DFT results

With rev-vdW-DF2, we obtain for 3R-Lu2CCl2 a cell volume V (hexagonal axes) of 301.5 Å³, a number of atoms in the cell of 15 and a volume per atom of 20.10 Å³.

Calculations on RbLiMgSe2 (I-4m2) with GGA-PBEsol yield a cell volume V (Z = 2) of 254.5 Å³.

Calculations on Ti5GaSb3 (P63/mcm) with r²SCAN yield a volume of the conventional unit cell (18 atoms) of 320.8 Å³ and a volume per atom of 17.82 Å³.

With r2SCAN+rVV10, we obtain for PdBr2 (R-3m) a cell volume (hexagonal axes) of 213.0 Å³, a number of formula units Z of 3 and a volume per atom of 23.67 Å³.